| Compound | Symmetry | Method | Result |
|---|---|---|---|
| CuPt$_8$ | #139 | SOGGA | unit cell volume (18 atoms) 260.5 Å³ |
| Mg$_3$Li$_2$Ge$_2$Se$_8$ | #4 | DFT-r2SCAN | volume of the conventional unit cell (30 atoms) 767.4 Å³ |
| HfBaOS$_2$ | #123 | DFT-r2SCAN | conventional cell volume (5 atoms) 106.8 Å³; volume per atom 21.36 Å³ |
| Cd5STe4 | I4/mmm | vdW-DF-C09 | unit cell volume 521.6 Å³; number of atoms in the cell 20 |
| Ga$_5$Y$_4$Ba | #51 | r2SCAN+rVV10 | unit-cell volume (40 atoms) 1036 Å³ |
| Mg$_2$SrN$_2$ | #194 | r2SCAN+rVV10 | volume of the conventional unit cell (Z = 4) 284.2 Å³; volume per atom 14.21 Å³ |
| IrIn$_{19}$Bi$_{12}$O$_{48}$ | #148 | r2SCANh | volume of the unit cell (hexagonal axes, Z = 3) 3492 Å³ |
| PdCoMn | #107 | DFT-PBE | unit cell volume 80.10 Å³; number of atoms in the cell 6; volume per atom 13.35 Å³ |